Computed values

crystal & symmetry & case & method & remark & result \\
\hline
Zn$_2$SSe & P3m1 & - & PBEsol & - & lowest optical phonon at the zone centre (negative if imaginary) 59.36 cm⁻¹; mean lattice thermal conductivity at 300 K 18.29 W/(m K); lattice thermal conductivity across the c axis at 300 K 18.71 W/(m K); lattice thermal conductivity along the c axis at 300 K 17.44 W/(m K); mean lattice thermal conductivity at 300 K with a single isotope of each element 19.19 W/(m K) \\
PtVO$_4$ & I4$_1$md & - & r2SCAN & - & highest phonon frequency 766 cm-1; mean phonon frequency 416 cm-1; Debye temperature of the mean phonon frequency 797 K; widest phonon gap 22 cm-1; zero point energy 77.3 meV/atom; isochoric specific heat at 298 K 0.342 J/(g K) \\
Ba$_4$SrAu$_2$ & Ima2 & - & r2SCAN & - & net magnetic moment 0.07 μB/atom \\
TiNb$_2$V & P4/mmm & - & r2SCAN & - & absorption of a small sphere in water (400 to 700 nm) 12 μm²/μm³; absorption of a small sphere in water (700 to 1350 nm) 5.0 μm²/μm³ \\
RhSn$_2$ & I4/mcm & at 600 K & r2SCAN & - & cubic forces at classical thermal displacements percent of harmonic 28; four phonon percent of heat carrying phonons scattering 18; tunnelling percent of conductivity 15 \\
In₄RhNiSc₂ & Amm2 & - & r2SCAN & - & mean interband ε2 from 800 to 2500 nm 32 \\
Ti$_2$NbZn$_3$ & P4/mmm & vanadium dopant on a Ti site, 1 in 8 & r2SCAN & - & substitution energy -0.26 eV \\
Cu$_3$IrIn$_8$ & Pm$\bar{3}$m & - & HISS & doubtful & density of states within about 0.4 eV of the Fermi level 0.343 states/eV per atom \\